DFT (LDA) gives hexagonal TeZn (space group P63mc, #186) (+1.5% uniaxial strain along [0001]) an energy relative to the unstrained cell of 1.605 meV/atom and a uniaxial stress, positive in tension of 1.456 GPa. PET-OMAD-S (machine-learned potential) predicts that GeNi2 (space group P63/mmc, #194) (+0.8% uniaxial strain along [11-20]) has an energy relative to the unstrained cell of 0.309 meV/atom and a uniaxial stress, positive in tension of 1.081 GPa. DFT (r2SCAN) gives Si7Sn (space group P-4m2, #115) (-1.2% biaxial strain in the (001) plane) an energy relative to the unstrained cell of 3.264 meV/atom and a mean in-plane stress, positive in tension of -2.038 GPa. PET-MAD-S 1.6 (machine-learned potential) predicts that CsSbTe2 (space group R3m) (+1.2% shear strain between [0001] and [11-20]) has an energy relative to the unstrained cell of 0.276 meV/atom and a shear stress of 0.205 GPa. MACE-MPA-0+D3(BJ) (machine-learned potential) predicts that O6RuSrTe (space group P312, #149) (-2.25% biaxial strain in the (0001) plane) has an energy relative to the unstrained cell of 10.49 meV/atom and a mean in-plane stress, positive in tension of -5.299 GPa. vdW-DF3-opt2 predicts that Ca6S5Se (space group C2/m, #12) (-3% uniaxial strain along [100], other dimensions held) has an energy relative to the unstrained cell of 7.722 meV/atom and a uniaxial stress, positive in tension of -3.642 GPa. DFT (LDA) predicts that Mo3S3Se2Te (space group P3m1) (-0.8% uniaxial strain along [1-100]) has an energy relative to the unstrained cell of 0.710 meV/atom and a uniaxial stress, positive in tension of -1.547 GPa. MACE-MPA-0 (machine-learned potential) predicts that Nb5Ni (space group Cmmm, #65) (-2% uniaxial strain along [001]) has an energy relative to the unstrained cell of 3.308 meV/atom and a uniaxial stress, positive in tension of -3.104 GPa. DFT (r2SCAN) gives h-MgO (space group P63/mmc) (+1.5% biaxial strain in the (11-20) plane, other dimensions held) an energy relative to the unstrained cell of 4.397 meV/atom and a mean in-plane stress, positive in tension of 4.504 GPa. PET-MAD-S 1.6 (machine-learned potential) gives HgTe (space group F-43m, #216) (-1.5% uniaxial strain along [110], other dimensions held) an energy relative to the unstrained cell of 1.323 meV/atom and a uniaxial stress, positive in tension of -0.828 GPa. DFT-PBEsol gives La5P4Sb (space group C2/m) (+0.5% biaxial strain in the (001) plane) an energy relative to the unstrained cell of 0.546 meV/atom and a mean in-plane stress, positive in tension of 0.685 GPa. AM05 gives AlCa3O (space group Pm-3m, #221) (-1% uniaxial strain along [110]) (remark: doubtful: the k-mesh, or the interpolation on it, may be too coarse) an energy relative to the unstrained cell of 0.729 meV/atom and a uniaxial stress, positive in tension of -0.926 GPa. TM gives zinc-blende GaN (+1.5% uniaxial strain along [111]) an energy relative to the unstrained cell of 3.020 meV/atom and a uniaxial stress, positive in tension of 4.938 GPa. DFT (r2SCAN) predicts that Al2BIn2P5 (space group Cm, #8) (+2.4% biaxial strain in the (010) plane, other dimensions held) has an energy relative to the unstrained cell of 15.44 meV/atom and a mean in-plane stress, positive in tension of 4.910 GPa. PET-OMat-S (machine-learned potential) gives As2B3Sb (space group Imm2, #44) (+2.4% biaxial strain in the (010) plane, other dimensions held) an energy relative to the unstrained cell of 15.78 meV/atom and a mean in-plane stress, positive in tension of 6.479 GPa. DFT (LDA) predicts that As4Ga5P (space group Imm2, #44) (+1.5% biaxial strain in the (001) plane) has an energy relative to the unstrained cell of 3.684 meV/atom and a mean in-plane stress, positive in tension of 1.773 GPa. MEAM (force field) gives AlFe3 (space group Fm-3m, #225) (-1.2% uniaxial strain along [111]) an energy relative to the unstrained cell of 1.440 meV/atom and a uniaxial stress, positive in tension of -3.267 GPa. PET-MAD-S 1.6+D3(BJ) (machine-learned potential) gives C4Si (space group R3m) (+1.2% uniaxial strain along [0001]) an energy relative to the unstrained cell of 3.011 meV/atom and a uniaxial stress, positive in tension of 10.80 GPa. optB88-vdW predicts that PtS6SnTi (space group P3m1, #156) (+1.8% shear strain between [1-100] and [11-20]) (remark: doubtful: the cells may differ in a second way, such as a distortion that only some of them made, so their differences needn't come from the stated change) has an energy relative to the unstrained cell of 1.036 meV/atom. MACE-MPA-0 (machine-learned potential) gives cubic Br6K2Os (+1% uniaxial strain along [111]) an energy relative to the unstrained cell of 0.142 meV/atom and a uniaxial stress, positive in tension of 0.133 GPa. DFT (LDA) predicts that Cu2CdSiS2Te2 (space group C2) (-2% uniaxial strain along [001]) has an energy relative to the unstrained cell of 1.432 meV/atom and a uniaxial stress, positive in tension of -1.002 GPa. LAK predicts that SeSn3Te2 (space group P-3m1, #164) (+1% uniaxial strain along [0001], other dimensions held) has an energy relative to the unstrained cell of 0.610 meV/atom and a uniaxial stress, positive in tension of 0.608 GPa. rigid-ion Morse (force field) gives O4TiZr (space group C2/m, #12) (-1.5% uniaxial strain along [001]) an energy relative to the unstrained cell of 1.851 meV/atom and a uniaxial stress, positive in tension of -2.950 GPa. DFT-PBEsol predicts that B20 GeRu (space group P213, #198) (+1% uniaxial strain along [110], other dimensions held) has an energy relative to the unstrained cell of 1.442 meV/atom and a uniaxial stress, positive in tension of 3.242 GPa. DFT-PBEsol gives AsIn6P4Sb (space group P3m1, #156) (-1% biaxial strain in the (0001) plane) an energy relative to the unstrained cell of 2.125 meV/atom and a mean in-plane stress, positive in tension of -1.256 GPa. DFT-PBEsol predicts that CdZnS2 (space group P3m1) (-1% biaxial strain in the (0001) plane) has an energy relative to the unstrained cell of 1.835 meV/atom and a mean in-plane stress, positive in tension of -1.155 GPa. DFT (r2SCAN) predicts that Na4P2Ra (space group R-3m, #166) (-1% uniaxial strain along [1-100]) has an energy relative to the unstrained cell of 0.532 meV/atom and a uniaxial stress, positive in tension of -0.630 GPa. DFT-PBEsol gives Cs2H2Te (space group C2/c, #15) (+1% biaxial strain in the (010) plane) an energy relative to the unstrained cell of 0.248 meV/atom and a mean in-plane stress, positive in tension of 0.145 GPa. BEEF-vdW gives famatinite-type As4GaIn3 (+1.5% uniaxial strain along [001]) an energy relative to the unstrained cell of 0.962 meV/atom and a uniaxial stress, positive in tension of 0.740 GPa. DFT-PBEsol gives monoclinic MgO4W (+2.25% shear strain between [100] and [010]) an energy relative to the unstrained cell of 0.768 meV/atom and a shear stress of 1.012 GPa. SevenNet-0+D3(BJ) (machine-learned potential) predicts that GaIn3SSe3 (space group Cm, #8) (+0.5% uniaxial strain along [001]) has an energy relative to the unstrained cell of 0.116 meV/atom and a uniaxial stress, positive in tension of 0.273 GPa. DFT-PBEsol gives α-Zn3P2 (space group P42/nmc) (+2.4% uniaxial strain along [001], other dimensions held) an energy relative to the unstrained cell of 3.240 meV/atom and a uniaxial stress, positive in tension of 2.841 GPa.